Calculations on tetragonal Mg3BeP2O [P4/mmm] with PBEsol yield a conventional cell volume of 118.4 Å³ and a number of formula units Z of 1. Calculations on orthorhombic Ti2SnO6 [C222] with rigid-ion Morse (force field) yield a cell volume (18 atoms) of 372.7 Å³. With optB88-vdW, we obtain for monoclinic Cu2GeS3 [Cc] a cell volume (24 atoms) of 461.8 Å³ and a volume per atom of 19.24 Å³. With PET-OMat-S (machine-learned potential), we obtain for trigonal GaB2NAs2 [P3m1] a unit cell volume of 80.69 Å³ and a number of formula units Z of 1. Calculations on Ti3Ru6AlGe2 [Immm] with r2SCAN yield a cell volume of 331.2 Å³ and a number of formula units Z of 2. Calculations on hcp Co with PET-OMat-S (machine-learned potential) yield a unit cell volume (2 atoms) of 21.58 Å³ and a volume per atom of 10.79 Å³. With r2SCAN, we obtain for ScMnCo2 [Fm-3m] a unit cell volume (Z = 4) of 211.8 Å³. Calculations on triclinic IrPtPd4Ge8 [P-1] with r2SCAN yield a volume of the unit cell of 237.5 Å³ and a number of atoms in the cell of 14. Calculations on trigonal BaCa2CuSi2O8 [P-3m1] with r2SCAN yield a cell volume V (Z = 1) of 174.2 Å³. With PET-OMAD-S (machine-learned potential), we obtain for cubic NbV3 [Fm-3m] a conventional cell volume (Z = 4) of 225.5 Å³ and a volume per atom of 14.09 Å³. Calculations on orthorhombic WCoB [Pnma] with r²SCAN+rVV10 yield a unit cell volume (12 atoms) of 120.2 Å³ and a volume per atom of 10.02 Å³. With r2SCAN, we obtain for monoclinic Ti5Se3S [Cm] a unit cell volume of 319.9 Å³, a number of formula units Z of 2 and a volume per atom of 17.77 Å³. With HSE06+D3, we obtain for orthorhombic CuHgSeI [Pmma] a volume of the unit cell (16 atoms) of 430.4 Å³. With PBE, we obtain for orthorhombic TiTaGe4 [F222] a unit cell volume of 390.5 Å³ and a number of formula units Z of 4. With r²SCAN+rVV10, we obtain for orthorhombic K3PtAu3 [Cmcm] a cell volume (28 atoms) of 759.4 Å³. Calculations on cubic Sr2AgBi [Fm-3m] with PBEsol+D3(BJ) yield a volume of the conventional unit cell of 471.2 Å³ and a number of formula units Z of 4. Calculations on tetragonal MgSnN2 [I-42d] with PBE yield a conventional cell volume of 228.4 Å³, a number of atoms in the cell of 16 and a volume per atom of 14.28 Å³. With r2SCAN, we obtain for Nb3Ge2N2 [P-6m2] a unit cell volume of 94.78 Å³, a number of formula units Z of 1 and a volume per atom of 13.54 Å³. Calculations on tetragonal HfZr3Au2 [P4mm] with PBEsol yield a unit cell volume of 122.0 Å³ and a number of formula units Z of 1. With r2SCAN, we obtain for tetragonal Mg2CdHgTe4 [I-4] a conventional cell volume of 552.4 Å³ and a number of atoms in the cell of 16. Calculations on CdHgS2 [P-4m2] with PET-OMat-S (machine-learned potential) yield a cell volume V of 106.2 Å³, a number of formula units Z of 1 and a volume per atom of 26.56 Å³. With r²SCAN+D3(BJ), we obtain for beta-P4S5 a unit cell volume (18 atoms) of 409.4 Å³. Calculations on tetragonal SrMgF4 [I41/a] with HISS yield a cell volume V of 340.9 Å³ and a number of formula units Z of 4. Calculations on monoclinic Au2AsPS8 [C2] with r²SCAN+D3(BJ) yield a cell volume (24 atoms) of 550.3 Å³ and a volume per atom of 22.93 Å³. With vdW-DF-cx, we obtain for antiperovskite Fe4N a unit-cell volume of 52.20 Å³ and a number of atoms in the cell of 5. With PET-OMat-S (machine-learned potential), we obtain for Cu3Y3SeS5 [P31m] a unit cell volume (12 atoms) of 284.4 Å³. Calculations on orthorhombic TiPdSi2 [Pmn21] with PBE yield a unit cell volume (Z = 2) of 116.7 Å³. Calculations on orthorhombic AuAsTe [Pca21] with r²SCAN+D3(BJ) yield a unit cell volume (12 atoms) of 308.6 Å³. Calculations on trigonal Cd3HgSTe3 [P3m1] with PBEsol yield a cell volume V of 254.2 Å³ and a number of formula units Z of 1. Calculations on trigonal RbHgSbCl6 [P312] with r²SCAN+rVV10 yield a volume of the unit cell of 288.5 Å³ and a number of atoms in the cell of 9. With r²SCAN+D4, we obtain for orthorhombic BiPO4 [Cmcm] a conventional cell volume of 318.0 Å³, a number of atoms in the cell of 24 and a volume per atom of 13.25 Å³. With r²SCANh, we obtain for KNa(NO3)2 [Pc] a volume of the unit cell of 277.4 Å³, a number of atoms in the cell of 20 and a volume per atom of 13.87 Å³.